First-principles data

cubic ScPtSb(110) grown on cubic HfPdSn(110) by r2SCAN+rVV10 with HSE06 band edges => valence band offset E_v(ScPtSb) − E_v(HfPdSn) 0.46 eV, conduction band offset E_c(ScPtSb) − E_c(HfPdSn) 0.66 eV
orthorhombic intermetallic La2Ag2In3 (Cmcm, No. 63) by DFT-r2SCAN => (ρλ)_max (worst transport axis) 28.0 ×10⁻¹⁶ Ω m²
orthorhombic KVO6HP (Pbca, No. 61) by DFT-r2SCAN => elastic stiffness C11 95.9 GPa, elastic stiffness C12 19.0 GPa, elastic stiffness C13 28.0 GPa, elastic stiffness C22 46.0 GPa, elastic stiffness C23 8.6 GPa, elastic stiffness C33 53.4 GPa
chromatite (calcium chromate), nitrogen-for-oxygen substitution (NO) by DFT-HSE06 => trap level E_t − E_v (3+/2+) 0.93 eV, trap depth E_c − E_t (3+/2+) 2.77 eV, acceptor ionization energy (0/-) 2.36 eV, trap depth E_c − E_t (0/-) 1.33 eV
V6AuAs (Pm-3) by DFT-r2SCAN => absorption cross section per particle volume (C_abs/V) for a small sphere immersed in water, 400 to 700 nm 10 μm²/μm³, absorption cross section per particle volume (C_abs/V) for a small sphere immersed in water, 700 to 1350 nm 3.1 μm²/μm³
monoclinic Sc6GeP2Te3 (C2/m, No. 12) by DFT-r2SCAN (remark: metallic, and in good metals electrons carry most of the heat) => bulk modulus divided by modulus of rigidity 1.49, P-wave velocity V_P 5.58 km/s, speed of sound (transverse waves) 3.32 km/s, v_m 3.67 km/s, Debye temp. 388 K, minimal lattice thermal conductivity (k_min) 0.86 W/mK
cubic intermetallic TiW (Fd-3m, No. 227) by DFT-r2SCAN => total magnetic moment per atom 0.42 μ_B/atom
Sc3TlB (Pm-3m) by DFT-r2SCAN => average phonon frequency of the Sc atoms 178 cm⁻¹, average phonon frequency of the Tl atoms 63 cm⁻¹, average phonon frequency of the B atoms 472 cm⁻¹
In2Se2S (I41md) by DFT-r2SCAN => shear modulus 9 GPa, Young modulus 24 GPa
anorpiment (diarsenic trisulfide) (P-1, No. 2) by r2SCAN+rVV10 => vibrational Helmholtz free energy at 50 K 38 meV atom⁻¹, vibrational Helmholtz free energy at 100 K 33 meV atom⁻¹, vibrational Helmholtz free energy at 200 K 14 meV atom⁻¹, vibrational Helmholtz free energy at 298 K -14 meV atom⁻¹, vibrational Helmholtz free energy at 600 K -144 meV atom⁻¹, vibrational Helmholtz free energy at 1000 K -374 meV atom⁻¹
monoclinic Hg5Se3Te2 (C2/m, No. 12) by r2SCAN+SOC (remark: doubtful: it includes the strain energy of another functional's geometry) => formation energy from the elements -0.12 eV atom⁻¹
hexagonal strontium silver phosphide (SrAgP) (P6_3/mmc, No. 194) by DFT-r2SCAN => ΔE_hull 0.0 meV atom⁻¹, cohesion energy 3.57 eV atom⁻¹, density 5.37 g/cm3
monoclinic SnBeAsP (Cc, No. 9) by DFT-r2SCAN (remark: without LO-TO splitting) => highest-frequency Γ mode without LO–TO splitting 559 cm⁻¹
trigonal strontium nickel oxide (SrNi2O6) (P-31m, No. 162), fixed SrPt2O6 cell by PBEsol+DMFT => long-time d-shell moment in the paramagnet (maximum over sites) 0.097 μB, maximum instantaneous local moment of a d shell 1.197 μB, quasiparticle mass enhancement factor m*/m_b 1.059
cubic intermetallic TiPtCuZn (F-43m, No. 216) by DFT-r2SCAN => plasma frequency 4.16 eV, Fermi velocity v_F (rms) 3.67 ×10⁵ m/s, λ × ρ_0 10.6 ×10⁻¹⁶ Ω m²
Cd2OS (Cmc21), holes by HSE06 + spin-orbit coupling => peak relaxation-time-normalized power factor at room temperature 28 ×10¹⁰ W/(m K² s), peak relaxation-time-normalized power factor at 600 K 56 ×10¹⁰ W/(m K² s), peak relaxation-time-normalized power factor at 900 K 74 ×10¹⁰ W/(m K² s)